Computed values

V2SiO4 [Fd-3m, No. 227] (at 600 K) was studied in r²SCAN+U, where its frequency below which heat is carried (50%) equals 111 cm-1 and its frequency below which heat is carried (90%) equals 241 cm-1.
Within r²SCAN+rVV10, LuSBr [Pmmn, No. 59] (at 600 K) is found to have a frequency below which heat is carried (50%) of 43 cm-1 and a frequency below which heat is carried (90%) of 131 cm-1.
Ta2Co [I4/mcm, No. 140] (at 300 K) was studied in r2SCAN, where its frequency below which heat is carried (50%) equals 76 cm-1 and its frequency below which heat is carried (90%) equals 244 cm-1.
Within r²SCAN+U, MnIn2TiO6 [R3, No. 146] (at 300 K) is found to have a frequency below which heat is carried (50%) of 60 cm-1 and a frequency below which heat is carried (90%) of 131 cm-1.
Ca6S5 [C2/m] (at 300 K) was studied in r²SCAN+rVV10, where its frequency below which heat is carried (50%) equals 85 cm-1 and its frequency below which heat is carried (90%) equals 185 cm-1.
Within r2SCAN, La2ScInO6 [P2_1/c, No. 14] (at 300 K) is found to have a frequency below which heat is carried (50%) of 50 cm-1 and a frequency below which heat is carried (90%) of 154 cm-1.
NaSr2IO6 [P2_1/c, No. 14] (at 300 K) was studied in r2SCAN, where its frequency below which heat is carried (50%) equals 49 cm-1 and its frequency below which heat is carried (90%) equals 128 cm-1.
Within r2SCAN, KBeP3O9 [P2_12_12_1, No. 19] (at 300 K) is found to have a frequency below which heat is carried (90%) of 514 cm-1.
Within r2SCAN, double perovskite La2MgZrO6 (at 600 K) is found to have a frequency below which heat is carried (50%) of 50 cm-1 and a frequency below which heat is carried (90%) of 204 cm-1.
BaPbGeO4 [P212121] (at 300 K) was studied in r2SCAN, where its frequency below which heat is carried (50%) equals 27 cm-1 and its frequency below which heat is carried (90%) equals 106 cm-1.
shandite-type Co3InSnS2 (at 300 K) was studied in r2SCAN, where its frequency below which heat is carried (50%) equals 97 cm-1 and its frequency below which heat is carried (90%) equals 231 cm-1.
Within r2SCAN, CdBeS2 [I-42d, No. 122] (at 600 K) is found to have a frequency below which heat is carried (50%) of 38 cm-1 and a frequency below which heat is carried (90%) of 94 cm-1.